crystal; space group; case; theory; remark; surface energy σ [J m⁻²]
YAgF4(01-12) surface; P3, #143; -; r²SCAN; -; 0.65
Re2RuB6; Cmcm; (100) surface; r²SCAN; -; 3.51
double perovskite LiLa2SbO6(100) surface; -; -; r²SCAN; -; 1.05
Hf2Zn2GeSi; C2/m; (100) surface; r²SCAN; -; 1.29
Zn7Ge(SH)12F4; C2; (001) surface; r²SCAN; perhaps lowered by a distortion; 0.19
NaPaO3(100) surface; Pm-3m, #221; -; r²SCAN; may be polar; 1.44
MgSiN2(10-14) surface; R-3m, #166; -; r²SCAN; -; 1.12
Mo2Tc2C3; P-6m2; (10-11) surface; r²SCAN; -; 3.31
Y3Pd(100) surface; Pnma, #62; terminated by 2 Y over Pd; r²SCAN; -; 1.25
LaRhNiP2(100) surface; P4/nmm, #129; 6.1 Å thick; r²SCAN+rVV10; -; 1.44
SrGeF6(11-20) surface; R-3m, #166; 10.7 Å thick; HSE06; -; 0.18
A15 Nb3Al; Pm-3n; (110) surface, ending in half a plane of Nb over Nb and Al; r²SCAN; -; 2.40
Cd3S2Te(11-20) surface; P3m1, #156; 4.3 Å thick; HSE06; -; 0.22
LiAgBeSiS4(301) surface; I-4, #82; -; r²SCAN; -; 0.57
Fe4Co3PtNi2(010) surface; Amm2, #38; 3.6 Å thick; PBEsol; -; 2.72
pyrochlore Lu2Ru2O7(110) surface; -; terminated by a half layer of O over a half layer of LuRu, a half layer of O and LuRuO3; r²SCAN; -; 1.53